Within DFT-r2SCAN, Y3AuO [Cmcm] is found to have an average Bader volume of Y of 17.7 Å3, an average Bader volume of Au of 37.3 Å3 and an average Bader volume of O of 14.2 Å3.
Within DFT-r2SCAN, Li2SrBe4O6 (lithium strontium beryllium oxide) [No. 130] is found to have an average Bader volume of Li of 3.0 Å3, an average Bader volume of Sr of 16.4 Å3, an average Bader volume of Be of 1.3 Å3 and an average Bader volume of O of 14.3 Å3.
YScSe2 [R-3m] was studied in DFT-r2SCAN, where its average Bader volume of Y equals 15.9 Å3, its average Bader volume of Sc equals 11.8 Å3 and its average Bader volume of Se equals 30.3 Å3.
the Y-Mg-Co compound Y2MgCo2 [No. 65] was studied in DFT-r2SCAN, where its average Bader volume of Y equals 18.3 Å3, its average Bader volume of Mg equals 23.1 Å3 and its average Bader volume of Co equals 24.5 Å3.
YSc5Zn4 [P4/mmm] was studied in DFT-r2SCAN, where its average Bader volume of Y equals 26.3 Å3, its average Bader volume of Sc equals 15.5 Å3 and its average Bader volume of Zn equals 25.7 Å3.
Ca5N2S2 [No. 12] was studied in DFT-r2SCAN, where its average Bader volume of Ca equals 13.9 Å3, its average Bader volume of N equals 24.2 Å3 and its average Bader volume of S equals 33.9 Å3.
Au3AlBi2 [Pm] was studied in DFT-r2SCAN, where its average Bader volume of Au equals 24.4 Å3, its average Bader volume of Al equals 7.9 Å3 and its average Bader volume of Bi equals 25.6 Å3.
Within DFT-r2SCAN, the Zr-Ta-Ag compound ZrTaAg [No. 129] is found to have an average Bader volume of Zr of 16.0 Å3, an average Bader volume of Ta of 21.1 Å3 and an average Bader volume of Ag of 20.5 Å3.
Within DFT-r2SCAN, MgRuIrSi [F-43m] is found to have an average Bader volume of Mg of 4.4 Å3, an average Bader volume of Ru of 17.2 Å3, an average Bader volume of Ir of 20.6 Å3 and an average Bader volume of Si of 10.6 Å3.
BiAlTaO6 (bismuth aluminum tantalum oxide) [No. 149] was studied in DFT-r2SCAN, where its average Bader volume of Bi equals 15.5 Å3, its average Bader volume of Al equals 3.2 Å3, its average Bader volume of Ta equals 8.9 Å3 and its average Bader volume of O equals 13.2 Å3.
InCuAt4 [No. 82] was studied in r2SCAN+rVV10, where its average Bader volume of Cu equals 18.0 Å3, its average Bader volume of In equals 24.2 Å3 and its average Bader volume of At equals 49.8 Å3.
Within r2SCAN+rVV10, C13H16N4O5 [No. 9] is found to have an average Bader volume of C of 8.3 Å3, an average Bader volume of H of 4.7 Å3, an average Bader volume of O of 16.9 Å3 and an average Bader volume of N of 12.6 Å3.